Simulation summary

crystal  symmetry  method  high-frequency dielectric constant ε_∞ used in the polaron model  static dielectric constant used in the polaron calculation  mean longitudinal optical phonon energy ħω_LO [meV]
defect chalcopyrite CdGa2S4  I-4  DFT-r2SCAN  5.36  8.7  36